DFT results

barite-type BaSeO4 by HSE06 → calculated band gap 6.20 eV
Ba3Pd2Cu2 [R-3m] by r²SCAN+rVV10 → calculated band gap 0.00 eV
monoclinic Pb2PuCl8 [No. 12] by HSE06 → calculated band gap 2.26 eV
trigonal Nb3VC2As2 [No. 156] by r2SCAN → calculated band gap 0.00 eV
trigonal PtSe2 [No. 164] by PBE0 (remark: it relaxed far from the starting structure) → calculated band gap 2.17 eV; vs experimental value: PtSe2 (1T, P-3m1): band gap 0.62 eV (film, bilayer, scanning tunneling spectroscopy)
Ca6Se3O2 [C2/m], -1% biaxial strain in the (001) plane by evGW@r²SCAN → calculated band gap 1.57 eV
rhombohedral Pb2EuI6 [No. 166] by HSE06 → calculated band gap 2.21 eV
tetragonal Pd(BF4)F [No. 85] by HSE06 → calculated band gap 3.35 eV